DFT results

F-43m AlAs(110) on I4/mcm TlInSe2(110), fit 3; r²SCAN+rVV10 with HSE06 band edges; valence band offset of the film with respect to the substrate: -0.113 eV; conduction band offset of the film with respect to the substrate: 0.918 eV
YZn2Ge in P4/mmm, tetragonal, (001) in-plane biaxial strain of +2.4%, no out-of-plane cell relaxation; LDA; lowest zone-center optical phonon frequency (negative if imaginary): 72.34 cm^-1